Calculated properties

Compound	Space group	Method	Single-axis r.m.s. atomic displacement √⟨u²⟩ of Sn at T = 298 K (r2SCAN with van der Waals correction) [Å]
tetragonal BeSnSb2	I-42d, #122	r2SCAN+rVV10, harmonic	0.101